formula & symmetry & case & theory & result \\
\hline
Ba$_2$ZnCuP$_2$ & P$\bar{6}$m2 & - & r²SCAN & near-Fermi-level density of states (DOS, window half-width ≈ 0.2 eV) 0.406 states/eV per atom; spin polarization near E$_F$ -8.55 %; maximum spin magnetic moment on a single atom 0.057 μB; intraband plasma frequency ω$_p$ (isotropic average) 2.595 eV; unscreened plasma energy in the basal plane 3.054 eV; c-axis Drude plasma frequency 1.241 eV \\
L12 TiPd$_3$ & - & ε$_{biax}$ = -3% in the (111) plane, all other strains zero & r²SCAN & near-Fermi-level density of states (DOS, window half-width ≈ 0.2 eV) 0.429 states/eV per atom; Fermi-surface average of v$_F$ 2.499 10⁵ m/s; E(ε) − E(0) 45.26 meV per atom; average in-plane stress (σ$_{xx}$ + σ$_{yy}$)/2 (tensile > 0) -17.53 GPa \\